| formula | space group | functional | result |
|---|---|---|---|
| Mg14TiVO16 | P4/mmm | r2SCAN+U | unit cell volume (32 atoms) 303.7 Å³ |
| Cl3Rb | I4/mmm | DFT (PBE) | conventional cell volume (8 atoms) 242.0 Å³ |
| aluminium orthovanadate | Cmmm | DFT (PBEsol) | volume of the conventional unit cell 111.5 Å³; number of formula units Z 2 |
| Ac2CsF7 | Cmmm | r2SCAN meta-GGA | cell volume 466.0 Å³; number of atoms in the cell 20; volume per atom 23.30 Å³ |
| Pt7AuO15F | P31 | B3LYP | unit-cell volume 755.3 Å³; number of formula units Z 3; volume per atom 10.49 Å³ |
| In3PSb2 | Cm | MACE-MPA-0 (machine-learned potential) | unit cell volume 783.6 Å³; number of atoms in the cell 24 |
| CdHfO3 | C2/m | DFT-LDA | cell volume (Z = 4) 267.6 Å³ |
| lithium vanadium disulfide | C2/m | DFT (PBEsol) | cell volume 115.7 Å³; number of atoms in the cell 8; volume per atom 14.46 Å³ |
| CdCu2GeS3Te | Cm | DFT (PBEsol) | conventional cell volume (16 atoms) 340.1 Å³; volume per atom 21.25 Å³ |
| CuTe2Y | Cm | HSE12 | volume of the unit cell 228.7 Å³; number of atoms in the cell 8 |
| BiO4Sm | C2/c | r2SCAN meta-GGA | volume of the unit cell (24 atoms) 332.4 Å³ |
| Mg3N4W | C2/m | MACE-MPA-0 (machine-learned potential) | volume of the unit cell 409.4 Å³; number of atoms in the cell 32 |
| V2O5 | C2/m | r2SCAN+rVV10 | volume of the unit cell (Z = 4) 317.5 Å³ |
| AlMo3 | P4/mmm | DFT (PBEsol) | volume of the conventional unit cell 60.59 Å³; number of formula units Z 1 |
| FeNTi2 | R-3m | r2SCAN meta-GGA | unit cell volume (hexagonal axes) 146.0 Å³; number of formula units Z 3 |
| BeBrF | P21/c | r2SCAN+rVV10 | unit cell volume (Z = 4) 227.2 Å³ |